When orthorhombic MnPt₂ intermetallic in Pnma, #62 is calculated with SevenNet-l3i5 (machine-learned potential), the cell volume (Z = 4) is 181.6 Å³.
We ran r2SCAN+rVV10 on BiCuS2 in Pnma and found that its volume of the unit cell is 345.3 Å³ and its number of atoms in the cell is 16.
We ran PET-OMat-S (machine-learned potential) on trigonal CsRbCd₂SbP in P-3m1, #164 and found that its volume of the unit cell is 443.3 Å³ and its number of formula units Z is 2.
When PdInSn in F-43m is calculated with HSE03, the cell volume V (Z = 4) is 266.7 Å³.
When ilmenite NaSbO₃ is calculated with r²SCAN, the volume of the conventional unit cell (hexagonal axes) is 389.1 Å³ and the number of atoms in the cell is 30.
When monoclinic In₂Ga₃As₂N₃ in C2, #5 is calculated with r²SCAN, the unit-cell volume is 338.7 Å³ and the number of formula units Z is 2.
We ran r²SCAN on trigonal titanium niobium molybdenum carbide (TiNb₂MoC₄) in P3m1, #156 and found that its unit cell volume is 85.44 Å³ and its number of formula units Z is 1.
When orthorhombic hafnium tantalum silicide (HfTaSi) in Amm2, #38 is calculated with GGA-PBE, the unit-cell volume (Z = 4) is 210.9 Å³.
When monoclinic In₅GaP₄As₂ in Cm, #8 is calculated with HSE, the unit-cell volume (Z = 2) is 615.0 Å³.
We ran r²SCAN on cubic strontium platinum silicide (SrPtSi) in P2₁3, #198 and found that its unit cell volume is 275.9 Å³ and its number of atoms in the cell is 12.
We ran r²SCAN on hexagonal yttrium gold silicide (YAuSi) in P-6m2, #187 (remark: doubtful: it relaxed to a cell whose proportions differ from the given one's by over 8%) and found that its unit-cell volume (3 atoms) is 62.26 Å³.
We ran r2SCAN+D3(BJ) on monoclinic ZrTaSe₂Te₂ in C2/m, #12 and found that its cell volume V is 313.4 Å³ and its number of atoms in the cell is 12.
We ran r2SCAN+rVV10 on orthorhombic cesium potassium aluminum phosphide (Cs₂KAlP₂) in Ibam, #72 and found that its unit cell volume is 752.9 Å³ and its number of atoms in the cell is 24.
When CdSiF6 in R-3 is calculated with HSE03, the volume of the conventional unit cell (hexagonal axes, 24 atoms) is 322.2 Å³.
When rhombohedral potassium scandium telluride (KScTe₂) in R-3m, #166 is calculated with r2SCAN+rVV10, the cell volume V (hexagonal axes, 12 atoms) is 383.3 Å³ and the volume per atom is 31.94 Å³.
When monoclinic barium titanium tantalum oxide (BaTiTa₂O₈) in C2/m, #12 is calculated with r²SCAN, the unit cell volume is 400.0 Å³, the number of formula units Z is 2 and the volume per atom is 16.67 Å³.
We ran GGA-PBEsol on orthorhombic Ti₃Ir₂CuGa₂Al in Amm2, #38 and found that its unit cell volume (Z = 2) is 261.3 Å³.
When spinel CdSc₂Se₄ is calculated with r2SCAN+rVV10, the unit-cell volume (56 atoms) is 1416 Å³ and the volume per atom is 25.29 Å³.
We ran DFT-LDA on monoclinic indium scandium aluminum selenide (InScAl₂Se₆) in Cm, #8 and found that its cell volume V is 462.8 Å³, its number of formula units Z is 2 and its volume per atom is 23.14 Å³.
We ran GGA-PBEsol on tetragonal Cs₂MoCl₄IBr in I4mm, #107 and found that its volume of the conventional unit cell is 575.5 Å³, its number of formula units Z is 2 and its volume per atom is 31.97 Å³.
When trigonal HfSeTe in P3m1, #156 is calculated with rVV10, the volume of the unit cell (3 atoms) is 85.73 Å³.
We ran GGA-PBEsol on trigonal lithium gallium sulfide (LiGaS₂) in P-3m1, #164 and found that its conventional cell volume (4 atoms) is 64.45 Å³.
We ran r²SCAN on tetragonal Sr₂LaMgIr intermetallic in P4/mmm, #123 and found that its unit cell volume is 174.4 Å³, its number of atoms in the cell is 5 and its volume per atom is 34.89 Å³.
When monoclinic ZrSeS₂ in P2₁/m, #11 is calculated with vdW-DF3-opt2, the volume of the conventional unit cell is 175.7 Å³ and the number of formula units Z is 2.
When trigonal potassium zinc aluminum arsenide (KZnAlAs₂) in P3m1, #156 is calculated with r2SCAN+rVV10, the unit cell volume is 117.2 Å³, the number of formula units Z is 1 and the volume per atom is 23.43 Å³.
When orthorhombic Mn₂Pt₅Sn intermetallic in Pbam, #55 is calculated with r²SCAN, the unit cell volume is 250.7 Å³ and the number of formula units Z is 2.
When monoclinic ordered Sn₀.₂₅Ge₀.₁₂₅Si₀.₆₂₅ in Cm, #8 is calculated with PET-OMat-S (machine-learned potential), the unit cell volume (16 atoms) is 387.7 Å³.
We ran GGA-PBEsol on tetragonal strontium platinum gold nitride (Sr₂PtAuN) in P4/mmm, #123 and found that its cell volume (5 atoms) is 108.1 Å³.
We ran r²SCAN on Sc3Rh in Pnma and found that its cell volume V (16 atoms) is 341.2 Å³.
When Cd2SnO4 in Pbam is calculated with B3LYP, the volume of the unit cell is 183.5 Å³, the number of formula units Z is 2 and the volume per atom is 13.11 Å³.
We ran r²SCAN on tetragonal Ca₄ZnGa intermetallic in P4/mmm, #123 and found that its volume of the conventional unit cell is 181.3 Å³, its number of formula units Z is 1 and its volume per atom is 30.21 Å³.
When tetragonal Hg₄P₂BrCl in I-4, #82 is calculated with r²SCAN, the unit-cell volume is 479.1 Å³, the number of atoms in the cell is 16 and the volume per atom is 29.94 Å³.